With rVV10, we obtain for Se4 Ti1 Zr1 in P2/m a shortest distance from Se to its first shell of neighbours of 2.611 Å and a longest distance from Se to its first shell of neighbours of 2.704 Å.

Calculations on Hg1 Mg2 S1 Se3 Zn1 in Cm with HSE06 yield a shortest distance from Se to its first shell of neighbours of 2.473 Å and a longest distance from Se to its first shell of neighbours of 2.683 Å.